Simulation summary

wurtzite-stannite copper zinc silicon selenide, N atom occupying a Se lattice site, at (0, 0.68, 0.35) on Wyckoff site 2a, growth optimized to form this defect / r2SCAN with HSE06 band edges (remark: further charges may be stable) / charge-state 0 formation energy (E$_F$ at the VB maximum): 2.73 eV / charge-state -1 formation energy (E$_F$ at the VB maximum): 3.11 eV
orthorhombic Hf-Ru-Al compound HfRu$_2$Al$_{10}$ (Cmcm, No. 63) / r²SCAN / reflectance at 450 nm: 54 % / reflectance at 550 nm: 54 % / reflectance at 633 nm: 55 % / reflectance at 650 nm: 55 %
monoclinic Sr$_2$Cu$_2$S$_3$ (strontium copper sulfide) (C2/m, No. 12) / r2SCAN shifted to the HSE06 gap / n(0): 2.38 / optical dielectric constant: 5.66 / RI at 589 nm: 2.59 / long-wavelength birefringence: 0.178 / birefringence at 589 nm: 0.248 / E$_{onset}$ (direct absorption, α = 1/μm): 2.38 eV
CrB-type strontium monogermanide, (110) facet, outermost layer Sr, subsurface Ge / r²SCAN / perpendicular relaxation of the outermost strontium atoms away from the slab's central plane: -0.08 angstrom
monoclinic FePuF$_5$ (iron plutonium fluoride) (C2/c, No. 15) / r2SCAN+U / magnetization M: 0.00 μB/atom
InAs(100)–Ta interface / r2SCAN with HSE06 band edges (remark: this method failed a lab check: a barrier's change between two contacts on one III–V crystal; this method failed a lab check: a barrier's change between two nitrides or other such compounds on Si or Ge) / E$_c$ − E$_F$ at the interface: -0.473 eV / E$_F$ − E$_v$ at the interface: 0.723 eV
monoclinic Au-Cu-In compound AuCu$_3$In (C2/c, No. 15), Pb atom occupying an In lattice site, 1 out of 6 / r²SCAN / mean density of states in a window of roughly ±0.4 eV centred on E$_F$: 0.271 states/eV per atom
rhombohedral RhAl$_3$S$_6$ (rhodium aluminum sulfide) (R$\bar{3}$, No. 148), (11$\bar{2}$0) facet, slab thickness = 12.0 Å / rev-vdW-DF2 (remark: doubtful: it includes the strain energy of another functional's geometry) / surface energy γ: 0.85 J/m^2
In3AlS6 (Cm) / r2SCAN+D3(BJ) / shortest bond length from In to its first coordination sphere: 2.472 angstrom / maximum first-shell bond length around indium: 2.740 angstrom
Si(100)–Ru interface / r2SCAN with HSE06 band edges / E$_c$ − E$_F$ at the interface: 0.577 eV / E$_F$ − E$_v$ at the interface: 0.542 eV [measured: Ru on Si: Schottky barrier for electrons = 0.76 eV (300 K, n-type)]
orthorhombic Cr$_2$CoSeS$_3$ (Imm2, No. 44), evaluated at temperature T = 300 K / r²SCAN / grain-interior phonon thermal conductivity parallel to a at 100 nm grain size: 7.1 W/(m·K) / b-axis κ$_{ph}$ within one 100 nm crystallite: 7.1 W/(m·K) / intragranular κ$_{lat}$ along the c axis (grain size 100 nm): 6.1 W/(m·K)
RbSbClF3 (P-1) / r²SCAN / mean net atomic charge of Rb from Bader analysis: 0.92 e / mean net atomic charge of Sb from Bader analysis: 2.11 e / mean net atomic charge of Cl from Bader analysis: -0.73 e / mean net atomic charge of F from Bader analysis: -0.76 e